Crystal & Symmetry & Functional & Remark & Result \\
\hline
tetragonal MnNb$_4$Te$_4$ & P4/m & r2SCAN & - & unit cell volume 566.1 Å³; number of formula units Z 2 \\
trigonal SrLaPd$_2$P$_2$ & P$\bar{3}$m1 & r2SCAN & - & unit cell volume 129.6 Å³; number of formula units Z 1 \\
orthorhombic ordered Hf$_{0.5}$Ti$_{0.5}$O$_2$ & Pmma & MACE-MPA-0 (machine-learned potential) & - & unit cell volume 156.2 Å³; number of atoms in the cell 12; volume per atom 13.02 Å³ \\
triclinic FeGe$_2$F$_6$ & P$\bar{1}$ & rev-vdW-DF2 & - & unit cell volume 141.9 Å³; number of atoms in the cell 9 \\
c-boron phosphide & - & r2SCAN & - & unit cell volume 93.08 Å³; number of formula units Z 4; volume per atom 11.63 Å³ \\
monoclinic Pb$_3$ZrHfTiO$_9$ & Pm & MACE-MPA-0+D3(BJ) (machine-learned potential) & - & unit cell volume 209.9 Å³; number of formula units Z 1 \\
trigonal InAlPSb & P3m1 & LDA & - & unit cell volume 105.6 Å³; number of atoms in the cell 4 \\
orthorhombic GdCu$_2$ & Imma & r2SCAN+rVV10 & - & unit cell volume 211.6 Å³; number of formula units Z 4 \\
rhombohedral ordered Si$_{0.5}$Ge$_{2.5}$N$_4$ & R$\bar{3}$m & PBEsol & - & unit cell volume (hexagonal axes, 42 atoms) 405.7 Å³ \\
monoclinic W$_2$Mo$_5$ & C2/m & EAM (force field) & - & unit cell volume 220.8 Å³; number of atoms in the cell 14 \\
Mo3Al5 & Cmmm & PET-OMAD-S (machine-learned potential) & - & unit cell volume 236.6 Å³; number of formula units Z 2; volume per atom 14.79 Å³ \\
tetragonal triiron nitride & I4$_1$/amd & r2SCAN & - & unit cell volume (32 atoms) 363.8 Å³ \\
B2 ScIr & Pm$\bar{3}$m & PBEsol & - & unit cell volume (2 atoms) 32.51 Å³ \\
orthorhombic ordered Si$_{0.5}$Ge$_{0.25}$Sn$_{0.25}$ & Pmm2 & r2SCAN & - & unit cell volume (8 atoms) 192.2 Å³ \\
α-NiS & P63/mmc & vdW-DF-cx & - & unit cell volume 51.80 Å³; number of formula units Z 2; volume per atom 12.95 Å³ \\
hexagonal TiSeTe & P6$_3$mc & BEEF-vdW & - & unit cell volume 162.3 Å³; number of formula units Z 2; volume per atom 27.04 Å³ \\
triclinic Ca$_2$Hf$_3$Ta$_2$O$_{13}$ & P1 & r2SCAN & - & unit cell volume 235.0 Å³; number of formula units Z 1 \\
hexagonal tungsten diarsenide & P6$_3$/mmc & MACE-MPA-0 (machine-learned potential) & - & unit cell volume (Z = 2) 113.3 Å³ \\
KCe(BO3)(TeO3) & R3 & r2SCAN+rVV10 & - & unit cell volume (hexagonal axes) 467.7 Å³; number of formula units Z 3; volume per atom 15.59 Å³ \\
orthorhombic Sc$_3$Co$_2$Sn$_3$ & Cmcm & r2SCAN & - & unit cell volume 623.0 Å³; number of formula units Z 4 \\
triclinic CuC$_2$N$_3$H$_2$ & P$\bar{1}$ & r2SCAN+rVV10 & - & unit cell volume (64 atoms) 640.6 Å³ \\
rhombohedral CdHg$_2$Zn$_2$Se$_5$ & R3m & r2SCAN & - & unit cell volume (hexagonal axes, 30 atoms) 797.2 Å³; volume per atom 26.57 Å³ \\
orthorhombic Cd$_3$Hg$_2$S$_5$ & Imm2 & PBEsol & - & unit cell volume 501.9 Å³; number of formula units Z 2 \\
trigonal MgCePt$_2$P$_2$ & P$\bar{3}$m1 & N12 & doubtful: it relaxed to a cell whose proportions differ from the given one's by over 8% & unit cell volume (Z = 1) 100.7 Å³; volume per atom 16.79 Å³ \\
Tl2S & P63/mmc & PBEsol & - & unit cell volume 154.3 Å³; number of atoms in the cell 6; volume per atom 25.72 Å³ \\
monoclinic AgMgHgAlO$_4$ & P2/m & r2SCAN+rVV10 & - & unit cell volume 93.92 Å³; number of atoms in the cell 8 \\
orthorhombic MgGeAs & Imm2 & PBEsol & - & unit cell volume 285.4 Å³; number of atoms in the cell 12 \\
tetragonal ordered Na$_{0.5}$Li$_{0.5}$Cl & P4/mmm & r2SCAN+rVV10 & - & unit cell volume (4 atoms) 77.20 Å³ \\
monoclinic W$_2$VS$_3$Se$_3$ & Cm & rVV10 & - & unit cell volume (18 atoms) 353.2 Å³ \\
Si3GeC2 & Cmc21 & PBEsol & - & unit cell volume (24 atoms) 317.0 Å³ \\
orthorhombic Cs$_2$CdTe$_2$ & Ibam & r2SCAN+rVV10 & - & unit cell volume (Z = 4) 897.4 Å³ \\
tetragonal MgZn$_2$S$_3$ & I$\bar{4}$m2 & PBEsol & - & unit cell volume (Z = 2) 243.5 Å³ \\